Al1 B12 C2 (No. 8) was studied in r²SCAN, where its isochoric heat capacity CV at T = 50 K equals 3 J/(mol K), its isochoric heat capacity CV at T = 100 K equals 20 J/(mol K), its isochoric heat capacity CV at T = 200 K equals 92 J/(mol K), its isochoric heat capacity CV at T = 298 K equals 168 J/(mol K), its isochoric heat capacity CV at T = 600 K equals 294 J/(mol K) and its isochoric heat capacity CV at T = 1000 K equals 342 J/(mol K). ordered SrSe0.25S0.75 (No. 12) was studied in r2SCAN+rVV10, where its isochoric heat capacity CV at T = 50 K equals 15.6 J/(mol K), its isochoric heat capacity CV at T = 100 K equals 33.8 J/(mol K), its isochoric heat capacity CV at T = 200 K equals 44.8 J/(mol K), its isochoric heat capacity CV at T = 298 K equals 47.4 J/(mol K), its isochoric heat capacity CV at T = 600 K equals 49.2 J/(mol K) and its isochoric heat capacity CV at T = 1000 K equals 49.6 J/(mol K). Within r²SCAN, blossite (Cu2V2O7) is found to have an isochoric heat capacity CV at T = 50 K of 43 J/(mol K), an isochoric heat capacity CV at T = 100 K of 95 J/(mol K), an isochoric heat capacity CV at T = 200 K of 165 J/(mol K), an isochoric heat capacity CV at T = 298 K of 202 J/(mol K), an isochoric heat capacity CV at T = 600 K of 250 J/(mol K) and an isochoric heat capacity CV at T = 1000 K of 264 J/(mol K). Within r²SCAN, Sr7H12Cl2 (P-6) is found to have an isochoric heat capacity CV at T = 50 K of 92 J/(mol K), an isochoric heat capacity CV at T = 100 K of 174 J/(mol K), an isochoric heat capacity CV at T = 200 K of 244 J/(mol K), an isochoric heat capacity CV at T = 298 K of 313 J/(mol K), an isochoric heat capacity CV at T = 600 K of 439 J/(mol K) and an isochoric heat capacity CV at T = 1000 K of 489 J/(mol K). Within r2SCAN+rVV10, AgIn3As2S2 (P-4m2) is found to have an isochoric heat capacity CV at T = 50 K of 74.4 J/(mol K), an isochoric heat capacity CV at T = 100 K of 129.6 J/(mol K), an isochoric heat capacity CV at T = 200 K of 175.2 J/(mol K), an isochoric heat capacity CV at T = 298 K of 187.2 J/(mol K), an isochoric heat capacity CV at T = 600 K of 196.8 J/(mol K) and an isochoric heat capacity CV at T = 1000 K of 198.4 J/(mol K). CuScZrS4 (Imma) was studied in r²SCAN, where its isochoric heat capacity CV at T = 50 K equals 34.3 J/(mol K), its isochoric heat capacity CV at T = 100 K equals 88.2 J/(mol K), its isochoric heat capacity CV at T = 200 K equals 141.4 J/(mol K), its isochoric heat capacity CV at T = 298 K equals 158.2 J/(mol K), its isochoric heat capacity CV at T = 600 K equals 170.1 J/(mol K) and its isochoric heat capacity CV at T = 1000 K equals 172.9 J/(mol K). PtSn3S8 (R-3m) was studied in r2SCAN+rVV10, where its isochoric heat capacity CV at T = 50 K equals 56 J/(mol K), its isochoric heat capacity CV at T = 100 K equals 140 J/(mol K), its isochoric heat capacity CV at T = 200 K equals 236 J/(mol K), its isochoric heat capacity CV at T = 298 K equals 268 J/(mol K), its isochoric heat capacity CV at T = 600 K equals 292 J/(mol K) and its isochoric heat capacity CV at T = 1000 K equals 296 J/(mol K). Within r²SCAN, C1 N4 O2 Rb1 (No. 15) is found to have an isochoric heat capacity CV at T = 50 K of 40.8 J/(mol K), an isochoric heat capacity CV at T = 100 K of 65.6 J/(mol K), an isochoric heat capacity CV at T = 200 K of 92.8 J/(mol K), an isochoric heat capacity CV at T = 298 K of 114.4 J/(mol K), an isochoric heat capacity CV at T = 600 K of 158.4 J/(mol K) and an isochoric heat capacity CV at T = 1000 K of 181.6 J/(mol K). Ba3 Fe1 O6 Rh1 (No. 167) was studied in r2SCAN+U, where its isochoric heat capacity CV at T = 50 K equals 50 J/(mol K), its isochoric heat capacity CV at T = 100 K equals 116 J/(mol K), its isochoric heat capacity CV at T = 200 K equals 195 J/(mol K), its isochoric heat capacity CV at T = 298 K equals 231 J/(mol K), its isochoric heat capacity CV at T = 600 K equals 262 J/(mol K) and its isochoric heat capacity CV at T = 1000 K equals 270 J/(mol K). Within r2SCAN+rVV10, As2 Ca4 Te1 (No. 227) is found to have an isochoric heat capacity CV at T = 50 K of 60.2 J/(mol K), an isochoric heat capacity CV at T = 100 K of 119.0 J/(mol K), an isochoric heat capacity CV at T = 200 K of 156.8 J/(mol K), an isochoric heat capacity CV at T = 298 K of 165.9 J/(mol K), an isochoric heat capacity CV at T = 600 K of 172.2 J/(mol K) and an isochoric heat capacity CV at T = 1000 K of 173.6 J/(mol K). Cs1 O3 (No. 14) was studied in r²SCAN, where its isochoric heat capacity CV at T = 50 K equals 44.0 J/(mol K), its isochoric heat capacity CV at T = 100 K equals 63.6 J/(mol K), its isochoric heat capacity CV at T = 200 K equals 74.4 J/(mol K), its isochoric heat capacity CV at T = 298 K equals 80.8 J/(mol K), its isochoric heat capacity CV at T = 600 K equals 92.0 J/(mol K) and its isochoric heat capacity CV at T = 1000 K equals 96.4 J/(mol K). Within r2SCAN+rVV10, Ag2S (P21212) is found to have an isochoric heat capacity CV at T = 50 K of 35.4 J/(mol K), an isochoric heat capacity CV at T = 100 K of 54.3 J/(mol K), an isochoric heat capacity CV at T = 200 K of 67.5 J/(mol K), an isochoric heat capacity CV at T = 298 K of 71.4 J/(mol K), an isochoric heat capacity CV at T = 600 K of 73.8 J/(mol K) and an isochoric heat capacity CV at T = 1000 K of 74.4 J/(mol K). As measured, Ag2S (P21/c) has a heat capacity of 74.6 J/(mol K) (298 K). Within r²SCAN, Ge2 Ta1 (No. 180) is found to have an isochoric heat capacity CV at T = 50 K of 19.2 J/(mol K), an isochoric heat capacity CV at T = 100 K of 47.7 J/(mol K), an isochoric heat capacity CV at T = 200 K of 66.0 J/(mol K), an isochoric heat capacity CV at T = 298 K of 70.8 J/(mol K), an isochoric heat capacity CV at T = 600 K of 73.8 J/(mol K) and an isochoric heat capacity CV at T = 1000 K of 74.4 J/(mol K). In2SiS3 (P-1) was studied in r2SCAN+rVV10, where its isochoric heat capacity CV at T = 50 K equals 61.2 J/(mol K), its isochoric heat capacity CV at T = 100 K equals 93.0 J/(mol K), its isochoric heat capacity CV at T = 200 K equals 121.8 J/(mol K), its isochoric heat capacity CV at T = 298 K equals 133.8 J/(mol K), its isochoric heat capacity CV at T = 600 K equals 145.2 J/(mol K) and its isochoric heat capacity CV at T = 1000 K equals 148.2 J/(mol K). Ta1 W7 (No. 229) was studied in r²SCAN, where its isochoric heat capacity CV at T = 50 K equals 45.6 J/(mol K), its isochoric heat capacity CV at T = 100 K equals 127.2 J/(mol K), its isochoric heat capacity CV at T = 200 K equals 176.8 J/(mol K), its isochoric heat capacity CV at T = 298 K equals 188.8 J/(mol K), its isochoric heat capacity CV at T = 600 K equals 196.8 J/(mol K) and its isochoric heat capacity CV at T = 1000 K equals 198.4 J/(mol K). Mg14 Mn1 Ni1 O16 (No. 123) was studied in r2SCAN+U, where its isochoric heat capacity CV at T = 50 K equals 19 J/(mol K), its isochoric heat capacity CV at T = 100 K equals 144 J/(mol K), its isochoric heat capacity CV at T = 200 K equals 442 J/(mol K), its isochoric heat capacity CV at T = 298 K equals 598 J/(mol K), its isochoric heat capacity CV at T = 600 K equals 739 J/(mol K) and its isochoric heat capacity CV at T = 1000 K equals 778 J/(mol K). Within r2SCAN+rVV10, Ag1 O5 Se2 (No. 15) is found to have an isochoric heat capacity CV at T = 50 K of 39.2 J/(mol K), an isochoric heat capacity CV at T = 100 K of 76.8 J/(mol K), an isochoric heat capacity CV at T = 200 K of 127.2 J/(mol K), an isochoric heat capacity CV at T = 298 K of 154.4 J/(mol K), an isochoric heat capacity CV at T = 600 K of 184.8 J/(mol K) and an isochoric heat capacity CV at T = 1000 K of 193.6 J/(mol K). Ba2AlNbO6 (Fm-3m) was studied in r²SCAN, where its isochoric heat capacity CV at T = 50 K equals 26 J/(mol K), its isochoric heat capacity CV at T = 100 K equals 78 J/(mol K), its isochoric heat capacity CV at T = 200 K equals 158 J/(mol K), its isochoric heat capacity CV at T = 298 K equals 197 J/(mol K), its isochoric heat capacity CV at T = 600 K equals 234 J/(mol K) and its isochoric heat capacity CV at T = 1000 K equals 244 J/(mol K). Y2ZnSe4 spinel was studied in r2SCAN+rVV10, where its isochoric heat capacity CV at T = 50 K equals 62.3 J/(mol K), its isochoric heat capacity CV at T = 100 K equals 124.6 J/(mol K), its isochoric heat capacity CV at T = 200 K equals 158.9 J/(mol K), its isochoric heat capacity CV at T = 298 K equals 167.3 J/(mol K), its isochoric heat capacity CV at T = 600 K equals 172.9 J/(mol K) and its isochoric heat capacity CV at T = 1000 K equals 173.6 J/(mol K). Mg6Cu16Si7-type Zr6Ni16Ge7 was studied in r²SCAN, where its isochoric heat capacity CV at T = 50 K equals 142 J/(mol K), its isochoric heat capacity CV at T = 100 K equals 415 J/(mol K), its isochoric heat capacity CV at T = 200 K equals 618 J/(mol K), its isochoric heat capacity CV at T = 298 K equals 673 J/(mol K), its isochoric heat capacity CV at T = 600 K equals 710 J/(mol K) and its isochoric heat capacity CV at T = 1000 K equals 719 J/(mol K). Al3 Dy1 (No. 166) was studied in r²SCAN, where its isochoric heat capacity CV at T = 50 K equals 17.6 J/(mol K), its isochoric heat capacity CV at T = 100 K equals 50.4 J/(mol K), its isochoric heat capacity CV at T = 200 K equals 81.6 J/(mol K), its isochoric heat capacity CV at T = 298 K equals 90.8 J/(mol K), its isochoric heat capacity CV at T = 600 K equals 97.6 J/(mol K) and its isochoric heat capacity CV at T = 1000 K equals 98.8 J/(mol K). B1 Rb1 S2 (No. 167) was studied in r2SCAN+rVV10, where its isochoric heat capacity CV at T = 50 K equals 33.6 J/(mol K), its isochoric heat capacity CV at T = 100 K equals 52.0 J/(mol K), its isochoric heat capacity CV at T = 200 K equals 70.0 J/(mol K), its isochoric heat capacity CV at T = 298 K equals 80.0 J/(mol K), its isochoric heat capacity CV at T = 600 K equals 92.4 J/(mol K) and its isochoric heat capacity CV at T = 1000 K equals 96.8 J/(mol K). Within r²SCAN, Mg6 Mn1 Se8 (No. 225) is found to have an isochoric heat capacity CV at T = 50 K of 99 J/(mol K), an isochoric heat capacity CV at T = 100 K of 234 J/(mol K), an isochoric heat capacity CV at T = 200 K of 328 J/(mol K), an isochoric heat capacity CV at T = 298 K of 352 J/(mol K), an isochoric heat capacity CV at T = 600 K of 369 J/(mol K) and an isochoric heat capacity CV at T = 1000 K of 372 J/(mol K). Within r2SCAN+rVV10, vacancy-ordered double perovskite Cs2TeBr6 is found to have an isochoric heat capacity CV at T = 50 K of 144.0 J/(mol K), an isochoric heat capacity CV at T = 100 K of 193.5 J/(mol K), an isochoric heat capacity CV at T = 200 K of 215.1 J/(mol K), an isochoric heat capacity CV at T = 298 K of 220.5 J/(mol K), an isochoric heat capacity CV at T = 600 K of 223.2 J/(mol K) and an isochoric heat capacity CV at T = 1000 K of 224.1 J/(mol K). CaSeO4 (Cmce) was studied in r²SCAN, where its isochoric heat capacity CV at T = 50 K equals 20.4 J/(mol K), its isochoric heat capacity CV at T = 100 K equals 52.8 J/(mol K), its isochoric heat capacity CV at T = 200 K equals 90.6 J/(mol K), its isochoric heat capacity CV at T = 298 K equals 110.4 J/(mol K), its isochoric heat capacity CV at T = 600 K equals 135.6 J/(mol K) and its isochoric heat capacity CV at T = 1000 K equals 144.0 J/(mol K). Sr3V2O6 (P-1) was studied in r2SCAN+U, where its isochoric heat capacity CV at T = 50 K equals 35 J/(mol K), its isochoric heat capacity CV at T = 100 K equals 101 J/(mol K), its isochoric heat capacity CV at T = 200 K equals 187 J/(mol K), its isochoric heat capacity CV at T = 298 K equals 226 J/(mol K), its isochoric heat capacity CV at T = 600 K equals 261 J/(mol K) and its isochoric heat capacity CV at T = 1000 K equals 270 J/(mol K). Within r²SCAN, rutile RuO2 is found to have an isochoric heat capacity CV at T = 50 K of 3.9 J/(mol K), an isochoric heat capacity CV at T = 100 K of 16.2 J/(mol K), an isochoric heat capacity CV at T = 200 K of 39.9 J/(mol K), an isochoric heat capacity CV at T = 298 K of 54.0 J/(mol K), an isochoric heat capacity CV at T = 600 K of 68.4 J/(mol K) and an isochoric heat capacity CV at T = 1000 K of 72.3 J/(mol K). Experiment gives it a heat capacity of 56.5 J/(mol K) (298 K). corundum-type In2S3 was studied in r²SCAN, where its isochoric heat capacity CV at T = 50 K equals 33.5 J/(mol K), its isochoric heat capacity CV at T = 100 K equals 71.5 J/(mol K), its isochoric heat capacity CV at T = 200 K equals 105.0 J/(mol K), its isochoric heat capacity CV at T = 298 K equals 115.0 J/(mol K), its isochoric heat capacity CV at T = 600 K equals 122.0 J/(mol K) and its isochoric heat capacity CV at T = 1000 K equals 124.0 J/(mol K). When In2S3 (I41/amd) is measured, the heat capacity is 118 J/(mol K) (298.15 K). Ag2 Ba1 S4 Ti1 (No. 23) was studied in r²SCAN, where its isochoric heat capacity CV at T = 50 K equals 80.8 J/(mol K), its isochoric heat capacity CV at T = 100 K equals 128.8 J/(mol K), its isochoric heat capacity CV at T = 200 K equals 169.6 J/(mol K), its isochoric heat capacity CV at T = 298 K equals 184.0 J/(mol K), its isochoric heat capacity CV at T = 600 K equals 195.2 J/(mol K) and its isochoric heat capacity CV at T = 1000 K equals 198.4 J/(mol K). Within r²SCAN, Ba3CaIrO6 (R-3c) is found to have an isochoric heat capacity CV at T = 50 K of 54 J/(mol K), an isochoric heat capacity CV at T = 100 K of 120 J/(mol K), an isochoric heat capacity CV at T = 200 K of 200 J/(mol K), an isochoric heat capacity CV at T = 298 K of 234 J/(mol K), an isochoric heat capacity CV at T = 600 K of 263 J/(mol K) and an isochoric heat capacity CV at T = 1000 K of 271 J/(mol K). As1 Sb1 Sn1 Zn1 (No. 9) was studied in r2SCAN+rVV10, where its isochoric heat capacity CV at T = 50 K equals 37.6 J/(mol K), its isochoric heat capacity CV at T = 100 K equals 69.6 J/(mol K), its isochoric heat capacity CV at T = 200 K equals 90.0 J/(mol K), its isochoric heat capacity CV at T = 298 K equals 95.2 J/(mol K), its isochoric heat capacity CV at T = 600 K equals 98.4 J/(mol K) and its isochoric heat capacity CV at T = 1000 K equals 99.2 J/(mol K). Ru1 Si1 Ti1 (No. 62) was studied in r²SCAN, where its isochoric heat capacity CV at T = 50 K equals 10.8 J/(mol K), its isochoric heat capacity CV at T = 100 K equals 33.0 J/(mol K), its isochoric heat capacity CV at T = 200 K equals 57.0 J/(mol K), its isochoric heat capacity CV at T = 298 K equals 65.4 J/(mol K), its isochoric heat capacity CV at T = 600 K equals 72.3 J/(mol K) and its isochoric heat capacity CV at T = 1000 K equals 73.8 J/(mol K).